Compound & Symmetry & Method & Result \\
\hline
Pt2Ni3Mn2 & #12 & DFT (r2SCAN) & plasma energy ħω_p 2.45 eV; rms electron group velocity at E_F 2.05 ×10⁵ m/s; electrical resistivity times electron MFP 19.1 ×10⁻¹⁶ Ω m²; lowest plasma frequency ω_p 2.35 eV; maximum plasma frequency 2.56 eV; resistivity × MFP along the best axis 17.0 ×10⁻¹⁶ Ω m² \\
NdOs4P12 & Im-3 & DFT (r2SCAN) & plasma energy ħω_p 1.70 eV; rms electron group velocity at E_F 2.42 ×10⁵ m/s; electrical resistivity times electron MFP 45.5 ×10⁻¹⁶ Ω m² \\
InZrHf4 & #12 & DFT (r2SCAN) & plasma energy ħω_p 3.12 eV; rms electron group velocity at E_F 2.79 ×10⁵ m/s; electrical resistivity times electron MFP 15.2 ×10⁻¹⁶ Ω m²; lowest plasma frequency ω_p 2.97 eV; maximum plasma frequency 3.32 eV; resistivity × MFP along the best axis 13.4 ×10⁻¹⁶ Ω m² \\
W4V3Ti & #47 & DFT (r2SCAN) & plasma energy ħω_p 6.53 eV; rms electron group velocity at E_F 4.86 ×10⁵ m/s; electrical resistivity times electron MFP 6.21 ×10⁻¹⁶ Ω m²; lowest plasma frequency ω_p 5.64 eV; maximum plasma frequency 7.48 eV; resistivity × MFP along the best axis 4.75 ×10⁻¹⁶ Ω m² \\
Ag3Y & #59 & DFT (r2SCAN) & plasma energy ħω_p 4.33 eV; rms electron group velocity at E_F 5.85 ×10⁵ m/s; electrical resistivity times electron MFP 16.6 ×10⁻¹⁶ Ω m²; lowest plasma frequency ω_p 3.69 eV; maximum plasma frequency 4.63 eV; resistivity × MFP along the best axis 14.4 ×10⁻¹⁶ Ω m² \\
Au7Ge & #225 & DFT (r2SCAN) & plasma energy ħω_p 5.54 eV; rms electron group velocity at E_F 8.24 ×10⁵ m/s; electrical resistivity times electron MFP 14.2 ×10⁻¹⁶ Ω m² \\
MnPd6Pt & Fm-3m & DFT (r2SCAN) & plasma energy ħω_p 5.70 eV; rms electron group velocity at E_F 4.33 ×10⁵ m/s; electrical resistivity times electron MFP 7.97 ×10⁻¹⁶ Ω m²; transport spin polarization -1 % \\
Sc4CuAl & Cm & DFT (r2SCAN) & plasma energy ħω_p 2.58 eV; rms electron group velocity at E_F 3.10 ×10⁵ m/s; electrical resistivity times electron MFP 24.3 ×10⁻¹⁶ Ω m²; lowest plasma frequency ω_p 1.40 eV; maximum plasma frequency 3.73 eV; resistivity × MFP along the best axis 12.7 ×10⁻¹⁶ Ω m² \\
InZn2Zr4 & #9 & DFT (r2SCAN) & plasma energy ħω_p 1.20 eV; rms electron group velocity at E_F 1.46 ×10⁵ m/s; electrical resistivity times electron MFP 54.0 ×10⁻¹⁶ Ω m²; lowest plasma frequency ω_p 0.95 eV; maximum plasma frequency 1.36 eV; resistivity × MFP along the best axis 43.6 ×10⁻¹⁶ Ω m² \\
Ni4Nb5As4 & #87 & DFT (r2SCAN) & plasma energy ħω_p 2.23 eV; rms electron group velocity at E_F 2.39 ×10⁵ m/s; electrical resistivity times electron MFP 24.7 ×10⁻¹⁶ Ω m²; lowest plasma frequency ω_p 2.16 eV; maximum plasma frequency 2.35 eV; resistivity × MFP along the best axis 22.8 ×10⁻¹⁶ Ω m² \\
GaCaAs & #62 & DFT (r2SCAN) & plasma energy ħω_p 1.01 eV; rms electron group velocity at E_F 3.67 ×10⁵ m/s; electrical resistivity times electron MFP 196 ×10⁻¹⁶ Ω m²; lowest plasma frequency ω_p 0.81 eV; maximum plasma frequency 1.30 eV; resistivity × MFP along the best axis 130 ×10⁻¹⁶ Ω m² \\
Sc2MgAg3 & P4/mmm & DFT (r2SCAN) & plasma energy ħω_p 5.15 eV; rms electron group velocity at E_F 5.38 ×10⁵ m/s; electrical resistivity times electron MFP 11.0 ×10⁻¹⁶ Ω m²; lowest plasma frequency ω_p 5.14 eV; maximum plasma frequency 5.16 eV; resistivity × MFP along the best axis 10.8 ×10⁻¹⁶ Ω m² \\